Calculated properties

r²SCAN+D3(BJ) predicts that InSnTe (space group R-3m) has a unit cell volume (hexagonal axes) of 648.0 Å³ and a number of formula units Z of 6.
PET-OMAD-S+D3(BJ) (machine-learned potential) gives GaAlPSb (space group Cc, no. 9) a cell volume V of 373.2 Å³, a number of atoms in the cell of 16 and a volume per atom of 23.33 Å³.
r²SCAN+U gives Fe$_4$DyLa$_3$O$_{12}$ (space group Pm, no. 6) a unit cell volume (Z = 1) of 240.2 Å³ and a volume per atom of 12.01 Å³.
r²SCAN+U gives MoO$_5$P (space group P4/n, no. 85) a unit cell volume (Z = 2) of 164.4 Å³ and a volume per atom of 11.74 Å³.
HSE06 gives CdInLiMgTe4 (space group I-4, No. 82) a conventional cell volume (16 atoms) of 544.8 Å³.
r²SCAN predicts that WTa$_3$ (space group Immm, no. 71) has a unit cell volume (8 atoms) of 139.5 Å³ and a volume per atom of 17.44 Å³.
HSE06 predicts that HfYGe (space group P4/nmm, no. 129) has a unit cell volume (6 atoms) of 137.5 Å³ and a volume per atom of 22.91 Å³.
r²SCAN+rVV10 predicts that Al5N2P2As (space group R3m) has a unit cell volume (hexagonal axes, 30 atoms) of 494.5 Å³ and a volume per atom of 16.48 Å³.
r²SCAN+rVV10 predicts that Ni$_4$YPSe$_4$ (space group P3, no. 143) has a unit-cell volume of 1514 Å³ and a number of atoms in the cell of 80.
PBEsol gives Sr2PbO4-type Mn$_2$GeO$_4$ (remark: not the ground state) a volume of the unit cell (14 atoms) of 143.4 Å³ and a volume per atom of 10.25 Å³.
rVV10 predicts that SnSb$_3$Te$_6$ (space group Cm, no. 8) has a conventional cell volume of 678.0 Å³ and a number of atoms in the cell of 20.
MS0 predicts that WTiSi (space group I4mm, no. 107) has a conventional cell volume (6 atoms) of 88.69 Å³.